Computed values

Crystal	Symmetry	Theory	Result
YCuZrS4	Imma	r2SCAN	vibrational Helmholtz free energy at 50 K 36 meV per atom; vibrational Helmholtz free energy at 100 K 33 meV per atom; vibrational Helmholtz free energy at 200 K 17 meV per atom; vibrational Helmholtz free energy at 600 K -133 meV per atom; vibrational Helmholtz free energy at 1000 K -355 meV per atom
Ho6WO12	R-3	r2SCAN	vibrational Helmholtz free energy at 50 K 61 meV per atom; vibrational Helmholtz free energy at 100 K 59 meV per atom; vibrational Helmholtz free energy at 200 K 48 meV per atom; vibrational Helmholtz free energy at 298 K 29 meV per atom; vibrational Helmholtz free energy at 600 K -65 meV per atom; vibrational Helmholtz free energy at 1000 K -246 meV per atom
NaBa3SbO6	R-3c	r2SCAN	vibrational Helmholtz free energy at 50 K 49 meV per atom; vibrational Helmholtz free energy at 100 K 47 meV per atom; vibrational Helmholtz free energy at 200 K 33 meV per atom; vibrational Helmholtz free energy at 298 K 11 meV per atom; vibrational Helmholtz free energy at 600 K -97 meV per atom; vibrational Helmholtz free energy at 1000 K -298 meV per atom
Rb3GaO3	C2/m	r2SCAN	vibrational Helmholtz free energy at 50 K 40 meV per atom; vibrational Helmholtz free energy at 100 K 35 meV per atom; vibrational Helmholtz free energy at 200 K 15 meV per atom; vibrational Helmholtz free energy at 298 K -15 meV per atom; vibrational Helmholtz free energy at 600 K -147 meV per atom; vibrational Helmholtz free energy at 1000 K -380 meV per atom
B3 AlP	-	r2SCAN	vibrational Helmholtz free energy at 50 K 57 meV per atom; vibrational Helmholtz free energy at 100 K 56 meV per atom; vibrational Helmholtz free energy at 200 K 47 meV per atom; vibrational Helmholtz free energy at 298 K 30 meV per atom; vibrational Helmholtz free energy at 600 K -60 meV per atom; vibrational Helmholtz free energy at 1000 K -236 meV per atom
Eu(SeO3)Cl	Pnma	r2SCAN	vibrational Helmholtz free energy at 50 K 53 meV per atom; vibrational Helmholtz free energy at 100 K 49 meV per atom; vibrational Helmholtz free energy at 200 K 33 meV per atom; vibrational Helmholtz free energy at 298 K 7 meV per atom; vibrational Helmholtz free energy at 600 K -108 meV per atom; vibrational Helmholtz free energy at 1000 K -318 meV per atom
CsCN7	P2_12_12_1	r2SCAN	vibrational Helmholtz free energy at 50 K 117 meV per atom; vibrational Helmholtz free energy at 100 K 113 meV per atom; vibrational Helmholtz free energy at 200 K 99 meV per atom; vibrational Helmholtz free energy at 298 K 79 meV per atom; vibrational Helmholtz free energy at 600 K -10 meV per atom; vibrational Helmholtz free energy at 1000 K -175 meV per atom
Cu2NiF5	Cmcm	r2SCAN+U	vibrational Helmholtz free energy at 50 K 43 meV per atom; vibrational Helmholtz free energy at 100 K 40 meV per atom; vibrational Helmholtz free energy at 200 K 25 meV per atom; vibrational Helmholtz free energy at 298 K 1 meV per atom; vibrational Helmholtz free energy at 600 K -114 meV per atom; vibrational Helmholtz free energy at 1000 K -325 meV per atom